Simulation summary

compound	symmetry	method	result
Ta$_4$FeIr$_3$	I4/mmm, No. 139	PBEsol	unit cell volume 243.6 Å³; number of atoms in the cell 16
TaRhCo2	P4/mmm	RPBE	conventional cell volume (Z = 1) 53.03 Å³
BeCo$_2$Si	Fm$\bar{3}$m, No. 225	PBEsol	unit cell volume 149.4 Å³; number of formula units Z 4; volume per atom 9.338 Å³
TiNi$_2$Al$_5$	Cm, No. 8	r2SCAN	unit cell volume 223.1 Å³; number of formula units Z 2
TaPtSe2Te2	P-3m1	vdW-DF-C09	cell volume (6 atoms) 142.9 Å³
zinc-blende SiGe	-	PBEsol	volume of the conventional unit cell 171.6 Å³; number of formula units Z 4; volume per atom 21.45 Å³
La$_4$Zn$_2$O	I4/mmm, No. 139	HSE06	cell volume V (14 atoms) 380.6 Å³; volume per atom 27.19 Å³
InGaSeTe	Cm, No. 8	PET-MAD-S 1.6+D3(BJ) (machine-learned potential)	cell volume 488.8 Å³; number of atoms in the cell 16; volume per atom 30.55 Å³
Hf$_2$Ti$_2$SnS$_{10}$	C2/m, No. 12	CHGNet 0.3.0+D3(BJ) (machine-learned potential)	volume of the conventional unit cell 607.0 Å³; number of formula units Z 2
Cs$_8$O$_3$Br$_2$	C2/m, No. 12	r2SCAN+rVV10	unit cell volume (26 atoms) 1037 Å³; volume per atom 39.87 Å³
L21 TiRu$_2$Si	-	PET-OMAD-S (machine-learned potential)	conventional cell volume (Z = 4) 208.9 Å³
sodium lutetium sulfide	R$\bar{3}$m, No. 166	HSEsol	cell volume V (hexagonal axes, 12 atoms) 254.9 Å³